Simulation summary

[r2SCAN] HfCuAuAl [F-43m]: volume of the unit cell (Z = 4) = 261.1 Å³
[HISS] MgHgZnSe3 [Cm, monoclinic]: volume of the unit cell = 309.1 Å³, number of atoms in the cell = 12